Crystal & Symmetry & Case & Functional & Remark & Result & experimental value \\
\hline
tetragonal ZrNbRe2 & P4/mmm, #123 & shear strain of +1.12% between the [100] and [001] directions & DFT-HSE06 & without LO-TO splitting & highest phonon wavenumber at q = 0 (without LO–TO splitting) 293 cm^-1 & - \\
Rb3HoAc2Te6 & C2/m & - & r2SCAN+rVV10 & - & density-of-states mass of conduction electrons 1.2 mₑ; effective density of states in the conduction band at room temperature 3.3e+19 cm⁻³; energy distance from the lowest conduction band to the next 0.19 eV; effective hole mass 0.79 mₑ; m*$_{DOS}$,h 1.3 mₑ; effective density of states in the valence band at room temperature 3.9e+19 cm⁻³ & - \\
Y4As3S & I4/mmm & - & DFT-r2SCAN & - & ħω_p 3.82 eV; root-mean-square Fermi velocity 8.09 ×10⁵ m/s; λ × ρ$_{0}$ 27.3 ×10⁻¹⁶ Ω m²; minimum unscreened plasma frequency 3.70 eV; largest intraband plasma frequency 3.88 eV; product of resistivity and electron mean free path along the most favourable axis 26.2 ×10⁻¹⁶ Ω m² & - \\
WRuZn & P4/nmm & - & DFT-r2SCAN & - & enthalpy of formation -0.1 eV/atom & - \\
Hf$_{2}$Ni$_{9}$As & P4/mmm & - & DFT-r2SCAN & - & wavelength of the reflectance dip 500 nm; reflectance at the local minimum of the reflection spectrum 51 % & - \\
LuRh$_{3}$C & Pm$\bar{3}$m & n-type conduction & HSE06 + spin-orbit coupling & - & (S²σ/τ)_max at room temperature 1.6 ×10¹⁰ W/(m K² s); (S²σ/τ)_max at T = 600 K 6.0 ×10¹⁰ W/(m K² s); (S²σ/τ)_max at T = 900 K 11 ×10¹⁰ W/(m K² s) & - \\
amorphous La2Hf2O7 & - & Ti on Hf's site, mean over sites & DFT-HSE06 & this method missed its lab check; a learned potential made the glass & E$_{t}$ − E$_{V}$, vertical transition +1 → 0 2.52 eV; unrelaxed charge transition level, energy below E$_{CBM}$, +1 → 0 in the +1 geometry 2.80 eV; E$_{t}$ − E$_{V}$, vertical transition 0 → -1 5.17 eV; unrelaxed charge transition level, energy below E$_{CBM}$, 0 → -1 in the 0 geometry 0.16 eV; E$_{t}$ − E$_{V}$, vertical transition -1 → 0 2.62 eV; unrelaxed charge transition level, energy below E$_{CBM}$, -1 → 0 in the -1 geometry 2.71 eV & - \\
VFe$_{4}$AlSi$_{2}$ & R$\bar{3}$m & calculated at 600 K & DFT-r2SCAN & - & 50% quantile of the κ$_{L}$-weighted phonon frequency distribution for a 100 nm grain size 211 cm^-1; 90% quantile of the κ$_{L}$-weighted phonon frequency distribution for a 100 nm grain size 314 cm^-1 & - \\
ZrW2MoSi4 & C2/m & - & rMS-RPBEl & - & calculated electronic band gap 0.0 eV & - \\
BaAuIn$_{2}$Ga & I4mm & - & DFT-r2SCAN & - & energy width ΔE of the hyperbolic window 0.00 eV; mean ε2 over 800–2500 nm (interband only, no Drude term) 21 & - \\
ordered CaZr$_{0.5}$Ti$_{0.5}$GeO$_{5}$ & P$\bar{1}$ & p-type carriers & HSE06 + spin-orbit coupling & - & (S²σ/τ)_max at room temperature 10 ×10¹⁰ W/(m K² s); (S²σ/τ)_max at T = 600 K 23 ×10¹⁰ W/(m K² s); (S²σ/τ)_max at T = 900 K 29 ×10¹⁰ W/(m K² s) & - \\
FeNi$_{3}$Rh$_{2}$ & C2/m & - & DFT-r2SCAN & - & DOS at the Fermi level 0.81 per eV per atom & - \\
Np$_{2}$O$_{5}$Cl$_{4}$ & P$\bar{1}$ & - & r2SCAN+rVV10 & - & electron m* (∥ c) 29 mₑ & - \\
tetragonal scheelite bismuth vanadium tetraoxide & - & - & N12 & - & mean electronic dielectric constant ε$_{∞}$ 6.893; orientationally averaged refractive index in the long-wavelength limit 2.626; optical birefringence (extraordinary minus ordinary) -0.224 & BiVO4 (phase not stated): refractive index 2.45 (single crystal, at 670 nm, mean refractive index) \\
In$_{5}$Ga$_{2}$ & P$\bar{1}$ & - & DFT-r2SCAN & - & C11 60.9 GPa; C12 36.3 GPa; C13 26.5 GPa; C22 53.8 GPa; C23 38.4 GPa; C33 56.0 GPa & - \\
VRh$_{4}$Zn$_{3}$ & Pmmm & - & DFT-r2SCAN & - & DOS at the Fermi level 0.47 per eV per atom & - \\
PbSb2O6-type calcium metaantimonate & P$\bar{3}$1m & - & evGW0 & - & calculated electronic band gap 6.1 eV & band gap 3.6 eV (layered structure) \\
NaBa4Ta3O12 & Im-3m & +4.5% shear strain between [110] and [001] & r2SCAN+rVV10 & - & strain energy per atom 7.696 meV per atom; shear stress τ 3.904 GPa & - \\
EuSi$_{2}$ contact to Si(001), with Sc segregation & - & - & r2SCAN with HSE06 band edges & this method failed its lab check & Schottky barrier height for electrons 0.41 eV; Schottky barrier height for holes 0.71 eV & - \\
cubic barium zirconium oxide & Pm$\bar{3}$m & under uniaxial strain of -2% in the [001] direction & DFT-HSE06 & - & calculated electronic band gap 4.6 eV & unstrained BaZrO3 (cubic perovskite, Pm-3m): band gap 5.3 eV \\
zincospiroffite (Zn$_{2}$Te$_{3}$O$_{8}$) & - & Te$_{Zn}$ center, growth conditions most conducive to defect formation & r2SCAN with HSE06 band edges & further charges may be stable & defect formation energy at mid-gap 1.69 eV & - \\
NbPd$_{2}$Ge$_{3}$ & Pmc2$_{1}$ & - & DFT-r2SCAN & - & R(450 nm) 49 %; R(550 nm) 50 %; R(633 nm) 52 %; R(650 nm) 52 % & - \\
CaY$_{2}$HfO$_{6}$ & R3 & - & DFT-r2SCAN & - & effective e$_{33}$ along the optimum direction 0.71 C m⁻²; maximum longitudinal piezoelectric strain coefficient 4.0 pC/N; largest shear component of the piezoelectric strain tensor 3.8 pC/N; hydrostatic piezoelectric strain coefficient (magnitude) 3.8 pC/N; maximum longitudinal g coefficient 30.0 mV m/N; highest thickness coupling coefficient k_t² 2.1 % & - \\
C$_{7}$H$_{4}$Cl$_{2}$O & P2$_{1}$/c & - & r2SCAN+rVV10 & - & formation energy relative to the convex hull 292 meV per atom; cohesive energy (E$_{coh}$) 5.06 eV/atom; volumetric mass density 1.78 g/cm³ & - \\
TlAuH$_{2}$Cl$_{8}$ & P$\bar{1}$ & - & r2SCAN+rVV10 & - & C24 -1.1 GPa; C25 -0.4 GPa; C26 0.0 GPa; C34 -0.5 GPa; C35 -2.4 GPa; C36 -2.0 GPa & - \\
Y$_{4}$Fe$_{7}$Ge$_{6}$ & Im$\bar{3}$m & - & DFT-r2SCAN & - & nearest-neighbour bond length d(Fe–Ge) 2.53 Å; nearest-neighbour bond length d(Y–Fe) 2.95 Å & - \\
SrMo$_{2}$O$_{5}$(SeO$_{3}$)$_{2}$ & P$\bar{1}$ & - & r2SCAN+rVV10 & - & u$_{rms}$(Se) along a at 298 K 0.092 Å; rms displacement u$_{rms}$ of Se along [010] at T = 298 K 0.083 Å; r.m.s. amplitude of thermal vibration of Se along the c-axis at T = 298 K 0.090 Å; u$_{rms}$(O) along a at 298 K 0.117 Å; rms displacement u$_{rms}$ of O along [010] at T = 298 K 0.102 Å; r.m.s. amplitude of thermal vibration of O along the c-axis at T = 298 K 0.108 Å & - \\
SrLa$_{2}$Co$_{3}$O$_{9}$ & C2/c & - & r2SCAN+U & - & La 5d orbital occupancy per atom 1.1; occupied La 5d band center relative to the Fermi level -3.48 eV; La 4f orbital occupancy per atom 0.2; occupied La 4f band center relative to the Fermi level -2.58 eV; Co 3d orbital occupancy per atom 6.8; occupied Co 3d band center relative to the Fermi level -5.31 eV & - \\
V2PdCu & P4/mmm & - & mBEEF & - & calculated electronic band gap 0.0 eV & - \\
Ca$_{5}$Rh$_{2}$Sn & I4/mcm & - & DFT-r2SCAN & - & N(E$_{F}$) including spin-orbit coupling 0.34 per eV per atom & - \\
ordered Nb$_{3}$In$_{0.75}$Al$_{0.25}$ & Pmmm & - & DFT-r2SCAN & - & smallest niobium–niobium separation d$_{min}$ 2.49 Å; nearest-neighbour bond length d(Nb–Al) 2.86 Å; nearest-neighbour bond length d(Nb–In) 2.95 Å & - \\
Ba$_{6}$MgIn & I4/mmm & - & DFT-r2SCAN & - & nearest-neighbour bond length d(Ba–In) 3.70 Å; nearest-neighbour bond length d(Ba–Mg) 3.70 Å; smallest barium–barium separation d$_{min}$ 4.27 Å & - \\